When rhombohedral graphite (carbon) is calculated with rev-vdW-DF2, the unit-cell volume (hexagonal axes) is 52.51 Å³ and the number of atoms in the cell is 6.